Computed values

tetragonal ScFeGa5 (P4/mmm) was studied in r2SCAN, where its average Bader volume of Sc equals 11.2 Å³, its average Bader volume of Fe equals 13.3 Å³ and its average Bader volume of Ga equals 17.8 Å³.
tetragonal RhIrPt6 (P4/mmm) was studied in r2SCAN, where its average Bader volume of Rh equals 13.5 Å³, its average Bader volume of Ir equals 14.8 Å³ and its average Bader volume of Pt equals 15.2 Å³.